Simulation summary

* BaScBi2 (space group C2/m): r²SCAN+rVV10 C11 74.1 GPa, C12 27.8 GPa, C13 24.5 GPa, C22 61.1 GPa, C23 30.6 GPa, C33 49.9 GPa
* Sc$_{6}$MgAl$_{5}$ (space group Cmmm, No. 65): r2SCAN C11 177 GPa, C12 -10.3 GPa, C13 65.8 GPa, C22 174 GPa, C23 64.7 GPa, C33 102 GPa
* Y$_{2}$CoGe$_{4}$ (space group Amm2, No. 38): r2SCAN C11 186 GPa, C12 46.6 GPa, C13 61.1 GPa, C22 175 GPa, C23 59.2 GPa, C33 136 GPa
* NiTi$_{2}$O$_{5}$ (space group Cmcm, No. 63): r²SCAN+U C44 69.7 GPa, C55 77.1 GPa, C66 56.2 GPa
* Ag$_{4}$Zn$_{3}$Al$_{2}$ (space group P$\bar{1}$, No. 2): r2SCAN C44 42.5 GPa, C55 47.1 GPa, C66 45.0 GPa, C14 0.8 GPa, C15 11.5 GPa, C16 -0.5 GPa
* BiSeI (space group Pnma, No. 62): r²SCAN+rVV10 C11 32.3 GPa, C12 10.5 GPa, C13 13.4 GPa, C22 54.8 GPa, C23 16.3 GPa, C33 25.9 GPa
* Co6AlGe (space group P4/mmm): r2SCAN C11 354 GPa, C12 76.7 GPa, C13 159 GPa, C33 269 GPa, C44 137 GPa, C66 55.7 GPa
* IrPt$_{3}$B$_{2}$ (space group C2/m, No. 12): r2SCAN C46 -64.7 GPa
* tetragonal C24H20AlCl4P (space group I-4): r²SCAN+rVV10 C16 -0.7 GPa
* BaEuMgSb$_{2}$ (space group Cmc2$_{1}$, No. 36): r²SCAN+rVV10 C44 16.3 GPa, C55 30.5 GPa, C66 36.7 GPa
* BiNi$_{2}$Te$_{2}$ (space group P6$_{3}$/mmc, No. 194): r²SCAN+rVV10 C11 122 GPa, C12 55.4 GPa, C13 27.9 GPa, C33 47.3 GPa, C44 20.4 GPa
* TaNb2MoCo2 (space group Fmm2): r2SCAN C11 385 GPa, C12 153 GPa, C13 159 GPa, C22 324 GPa, C23 217 GPa, C33 336 GPa
* MnGa$_{2}$S$_{4}$ (space group I$\bar{4}$, No. 82): r2SCAN C11 63.0 GPa, C12 29.6 GPa, C13 37.6 GPa, C33 67.1 GPa, C44 36.6 GPa, C66 31.1 GPa
* double perovskite Sr$_{2}$ZnWO$_{6}$ (space group P2$_{1}$/c, No. 14): r2SCAN C44 77.5 GPa, C55 82.1 GPa, C66 39.6 GPa, C15 -3.4 GPa, C25 -0.1 GPa, C35 1.7 GPa
* Bi$_{2}$TiO$_{5}$ (space group Cmc2$_{1}$, No. 36): r2SCAN C11 88.8 GPa, C12 43.2 GPa, C13 8.1 GPa, C22 98.8 GPa, C23 -3.7 GPa, C33 83.4 GPa
* C16H18CuN4O12 (space group P-1): r²SCAN+rVV10 C11 60.7 GPa, C12 16.7 GPa, C13 49.1 GPa, C22 23.0 GPa, C23 13.9 GPa, C33 72.2 GPa